Computed values

crystal	symmetry	system	method	result
Ca2MgO3	P-3m1	Ca on Mg's site	the study of a defect in DD-RSH-CAM (with r2SCAN's lattice and size correction)	DD-RSH-CAM donor ionization energy 6.32 eV; deepest defect level from the nearest band edge (DD-RSH-CAM) 1.26 eV
alpha-quartz SiO2	P3221	point defect P_Si	the study of a defect in DD-RSH-CAM (with r2SCAN's lattice and size correction)	DD-RSH-CAM donor ionization energy 2.39 eV; defect acceptor level above the VBM (DD-RSH-CAM) 8.56 eV; deepest defect level from the nearest band edge (DD-RSH-CAM) 2.39 eV